Simulation summary

CaCs2BrClI2 (Immm, no. 71) was studied in DFT (LDA) (remark: doubtful: it includes the strain energy of another functional's geometry), where its energy of mixing from Cs2CaCl2I2 and Cs2CaBr2I2 in the I4/mmm structure equals 1.290 meV/atom.
Within BEEF-vdW, ZrIrCoAl (F-43m) (+2.4% biaxial strain in the (001) plane) is found to have a volume of 15.7 Å³/atom.